Calculated properties

Calculations on Mg₅ZnO₆ (C2/m) with a search for surface states (r2SCAN) (remark: may differ on a face or cut of like energy) yield a theoretical reach of empty surface states into the gap of 0.76 eV, a theoretical reach of filled surface states into the gap of 0.12 eV and a theoretical part of the gap that surface states fill of 0.89 eV.